DFT results

We ran r2SCAN+rVV10 on KZr$_{2}$Se$_{4}$ [Cmcm] and found that its volume of the conventional unit cell is 694.1 Å³, its number of formula units Z is 4 and its volume per atom is 24.79 Å³.
When In8P6AsSb [Cm] is calculated with PET-MAD-S 1.6 (machine-learned potential), the unit-cell volume is 866.1 Å³ and the number of formula units Z is 2.